r2SCAN+D4 predicts that the terbium bromide TbBr (space group R-3m, rhombohedral) has a shear modulus of 14 GPa and a Young's modulus of 36 GPa.
r2SCAN predicts that La2MoN3 (space group Immm) has a shear modulus of 80.0 GPa, a Young's modulus of 205 GPa, a Poisson's ratio of 0.28, a D_calc of 7.26 g/cm3, a bulk modulus of elasticity of 146 GPa and a universal anisotropic index of 0.48.
r2SCAN predicts that double perovskite Ba2CaTeO6 has a shear modulus of 71.5 GPa, a Young's modulus of 178 GPa, a Poisson's ratio of 0.25, a D_calc of 6.01 g/cm3, a bulk modulus of elasticity of 118 GPa and a universal anisotropic index of 0.08. As measured, it has a density of 6.04 g/cm³ (perovskite-type, X-ray density).
r2SCAN gives intermetallic CaMg3Ag2 (space group P6/mmm, hexagonal) a shear modulus of 24.4 GPa, a Young's modulus of 62.3 GPa, a Poisson's ratio of 0.28, a D_calc of 3.98 g/cm3, a bulk modulus of elasticity of 45.3 GPa and a universal anisotropic index of 0.27.
r2SCAN gives intermetallic NiRu63 (space group Fmm2, orthorhombic) a shear modulus of 204 GPa and a Young's modulus of 510 GPa.
r2SCAN+rVV10 gives C5H6N2 (space group P212121, orthorhombic) a shear modulus of 6.1 GPa, a Young's modulus of 15.7 GPa, a Poisson's ratio of 0.29, a D_calc of 1.39 g/cm3, a bulk modulus of elasticity of 12.5 GPa and a universal anisotropic index of 0.79.
r2SCAN gives intermetallic Pd2InAl (space group P63/mmc, hexagonal) a shear modulus of 48 GPa and a Young's modulus of 128 GPa.
r2SCAN+rVV10 gives ErAlF6 (space group Fm-3m) a shear modulus of 48 GPa and a Young's modulus of 125 GPa.
r2SCAN gives NiScON (space group P4/mmm) a shear modulus of 136 GPa, a Young's modulus of 336 GPa, a Poisson's ratio of 0.23, a D_calc of 5.43 g/cm3, a bulk modulus of elasticity of 210 GPa and a universal anisotropic index of 0.09.
r2SCAN+rVV10 predicts that PtSnSe4 (space group P2/m) has a shear modulus of 23.7 GPa, a Young's modulus of 59.3 GPa, a Poisson's ratio of 0.25, a D_calc of 7.34 g/cm3, a bulk modulus of elasticity of 27.0 GPa and a universal anisotropic index of 5.1.
r2SCAN predicts that Zr4NbC4 (space group I4/m) has a shear modulus of 129 GPa, a Young's modulus of 317 GPa, a Poisson's ratio of 0.23, a D_calc of 6.62 g/cm3, a bulk modulus of elasticity of 198 GPa and a universal anisotropic index of 0.11.
r2SCAN predicts that the copper manganese nitride Cu2MnN2 (space group R-3m, rhombohedral) has a shear modulus of 50 GPa and a Young's modulus of 135 GPa.
r2SCAN predicts that intermetallic CaMg (space group Pm-3m, cubic) has a shear modulus of 15.7 GPa, a Young's modulus of 39.4 GPa, a Poisson's ratio of 0.25, a D_calc of 1.71 g/cm3, a bulk modulus of elasticity of 26.6 GPa and a universal anisotropic index of 3.5.
r2SCAN predicts that BaSrTh2V4O12 (space group Pm) has a shear modulus of 73 GPa and a Young's modulus of 192 GPa.
r2SCAN+U+rVV10 predicts that Cu2VO3(AsO4) (space group P-1, triclinic) has a shear modulus of 33 GPa and a Young's modulus of 83 GPa.
r2SCAN predicts that intermetallic MgIr2Al (space group Fm-3m, cubic) has a shear modulus of 121 GPa and a Young's modulus of 304 GPa.